Ta3NbCo8 (space group P-4m2), neutral Nb-on-Ta antisite (next to 12 Co and 4 Ta), 24-atom cell, from the pure elements by PET-OMat-S (machine-learned potential) => defect formation enthalpy ΔHf 0.2 eV
ordered Mg₀.₂₅Zn₀.₇₅Se (space group I4̄2m) by GW (G₀W₀@r2SCAN) => calculated energy band gap 3.1 eV
Na2 O8 Ti3 Zn1 (space group R3m) by DFT (r2SCAN) => Zn-site Vzz 18.0 ×10²¹ V/m², Zn-site field-gradient asymmetry parameter 0.00, magnitude of the Zn quadrupole coupling constant 53.2 MHz, highest-frequency Zn NQR line 15.9 MHz, Ti-site Vzz 4.69 ×10²¹ V/m², Ti-site field-gradient asymmetry parameter 0.27
alpha-ThSi2-type CaSi₂ by DFT (r2SCAN) => calculated energy band gap 0.0 eV; vs observed: band gap = 0 eV (α-ThSi2 type, a metal, no gap)
MgCd7Te8 (space group F-43m), holes by PBEsol on HSE06 bands + SOC => energy of the highest-frequency phonon mode 31 meV
Cu4 Mg1 Mn1 Zn2 (space group P4/mmm), +1.5% biaxial strain in the (100) plane by DFT (PBEsol) => mean atomic volume 13 Å^3/atom
As4 Hf1 Ni3 Pd1 Ti2 (space group Pm) by DFT (r2SCAN) => free-carrier plasma frequency 0.98 eV, root-mean-square Fermi velocity 2.07 ×10⁵ m/s, λ × ρ0 110 ×10⁻¹⁶ Ω m², lowest plasma frequency ωp 0.76 eV, maximum Drude plasma frequency 1.18 eV, ρλ product along the best axis 74.4 ×10⁻¹⁶ Ω m²
ordered Hf₀.₅Zr₀.₅Ni₂ (space group P3̄m1) by MACE-MPA-0 (machine-learned potential) (remark: without LO-TO splitting) => maximum zone-center phonon frequency (no LO-TO splitting) 294 cm⁻¹
Li1 Pa1 S4 Y1 (space group Imma) by r2SCAN+rVV10 => absolute local spin moment on Pa including SOC 0.82 μB, net spin moment with SOC 0.93 μB per formula unit
Bi1 Cu3 Ni4 O12 (space group Im3̄) by r2SCAN+U => absolute local spin moment on Ni including SOC 1.15 μB, net spin moment with SOC 4.00 μB per formula unit
Ba2 Cu3 O7 Tm1 (space group Pmmm) by DFT (r2SCAN) => shear elastic modulus 66 GPa, Young modulus 168 GPa
Pm-3n Mo3Ga(110) on R3m BaTiO3(11-20) by r2SCAN+rVV10 => minimum distance across the interface d_min 1.90 Å, interfacial dipole shift 0.470 eV
LaCo2Si (space group Cmcm) by DFT (r2SCAN) => B0 104 GPa
O1 Se3 Te1 (space group P1), mobile holes (h⁺) by HSE06 + SOC => S (600 K, doping 1e+18 cm⁻³) 596 uV/K, S (600 K, doping 1e+19 cm⁻³) 399 uV/K, S (600 K, doping 1e+20 cm⁻³) 212 uV/K, S (600 K, doping 1e+21 cm⁻³) 78 uV/K
Pd3 Sr2 (space group Cmce) by DFT (r2SCAN) => colour parameter L* 73, a* 0.00, CIE 1976 b* coordinate 0.00, chroma (C*ab) 1
Ag2 S1 Se3 Si1 Sr1 (space group P1) by r2SCAN+rVV10 => elastic modulus c45 3.1 GPa, elastic modulus c46 -1.2 GPa, elastic modulus c56 0.6 GPa
B1 Ga1 P2 (space group P3m1), +3% biaxial strain in the (0001) plane, other dimensions held by DFT (PBEsol) => lowest optical-branch frequency at the BZ center (negative for an imaginary mode) 70.13 cm⁻¹
Mo2 O6 W1 (space group P4₂/mnm), (001) surface, 12.1 Å film by DFT (PBEsol) => density of states within about 0.2 eV of the Fermi energy 0.399 states/eV per atom
Cs1 Hg1 Na1 Se2 (space group Cmme) by r2SCAN+rVV10 => mean atomic volume 32 Å^3/atom
CuAl2CrTi2S8 (space group Cm), at 600 K by DFT (r2SCAN) => phononic part of the thermal conductivity for heat flow along the crystallographic a axis 3.9 W/(m·K), b-axis lattice thermal conductivity 3.9 W/(m·K), lattice thermal conductivity along the c axis 3.8 W/(m·K)
Cd1 H1 K2 Sb1 (space group P2₁/m), (010) surface, 7.2 Å film by hybrid DFT (HSE06) => E_surf 0.3 J m-2
Al2 Eu1 Ge2 (space group P3̄m1) by DFT (r2SCAN) => density of states at the Fermi energy 0.27 per eV per atom
amorphous La53Zr40Te7 oxide by r2SCAN+rVV10 (remark: a learned potential made the glass) => high-frequency dielectric constant 4.34, total static dielectric constant 23.8
Ag1 Ba1 Sc1 Te3 (space group Cmcm) by DFT (r2SCAN) (remark: doubtful) => one-third of the trace of the high-frequency dielectric tensor 9.141, directionally averaged long-wavelength refractive index 3.023
Sn2GePb5 (space group Pm) by DFT (r2SCAN) => elastic Debye temperature θD 136.2 K
Ca1 Cu2 Ga1 (space group R3̄m), on the lattice of CaCu2Al by DFT (PBEsol) => density of states within about 0.2 eV of the Fermi energy 0.429 states/eV per atom, mean Fermi velocity ⟨vF⟩ 7.206 10⁵ m/s, shear modulus (VRH average) 32.05 GPa, isotropic Young's modulus in the Voigt–Reuss–Hill (VRH) scheme 81.25 GPa, C11 159.0 GPa, C12 53.72 GPa
Ge2 La6 Sb1 Te3 (space group C2/m) by r2SCAN+rVV10 => PDOS(EF) of tellurium 5s orbitals per eV per atom of Te 0.001, PDOS(EF) of tellurium 5p orbitals per eV per atom of Te 0.042
Mn1 Sc3 Se6 (space group R3̄) by hybrid DFT (HSE06) => calculated energy band gap 0.5 eV
B2 Ca1 Mg1 O6 Sr1 (space group Cm) by r2SCAN+U, scaled to measurement => photoluminescence (PL) emission energy of divalent manganese from r2SCAN with a Hubbard U correction 1.88 eV
K2ZnSnSe4 (space group I-42m) by hybrid DFT (HSE06) => conduction-band effective mass 0.27 mₑ
Ce1 O1 Te2 V1 (space group C2/m) by DFT (r2SCAN) => average Bader charge of Ce 1.96 e, average Bader charge of V 1.23 e, average Bader charge of O -1.33 e, average Bader charge of Te -0.93 e
NiAl(111)/AgCuS(100) contact by r2SCAN+rVV10 with HSE06 band edges (remark: this method failed a lab check: a barrier's change between two metals on one substrate) => electron barrier height 0.607 eV, hole barrier height 0.522 eV